DFT results

compound	symmetry	system	method	result
SrLaNi2O6	Fm-3m	double counting: following, bands: r2scan, kelvin: 600	r2SCAN+DMFT at 600 K	resistivity's change with a tenth of the assumed scattering rate 62 %
L10 MnPd	-	double counting: fixed, bands: r2scan, kelvin: 600	r2SCAN+DMFT at 600 K with a fixed double counting	resistivity's change with a tenth of the assumed scattering rate 12 %; paramagnet's power factor at 600 K by DMFT 5.0 μW/(cm K²); paramagnet's electronic thermal conductivity at 600 K by DMFT 13.3 W/(m K)
Fe<sub>5</sub>Pt<sub>4</sub> intermetallic	I4/mmm, No. 139	-	r2SCAN+DMFT at 600 K with a fixed double counting	resistivity's change with a tenth of the assumed scattering rate 5 %; paramagnet's power factor at 600 K by DMFT 0.3 μW/(cm K²); paramagnet's electronic thermal conductivity at 600 K by DMFT 18.5 W/(m K)
Fe4Ni3	I4/mmm	double counting: fixed, bands: r2scan, kelvin: 600	r2SCAN+DMFT at 600 K with a fixed double counting	resistivity's change with a tenth of the assumed scattering rate 7 %; paramagnet's power factor at 600 K by DMFT 0.2 μW/(cm K²); paramagnet's electronic thermal conductivity at 600 K by DMFT 18.4 W/(m K)